Simulation summary

Zn2CoO4 [P4122] (at 300 K) was studied in r2SCAN+U, where its a-axis lattice thermal conductivity of a single 100 nm grain equals 5.2 W/(m·K), its b-axis lattice thermal conductivity of a single 100 nm grain equals 5.2 W/(m·K) and its intragranular κ_lat along the c axis (grain size 100 nm) equals 5.6 W/(m·K).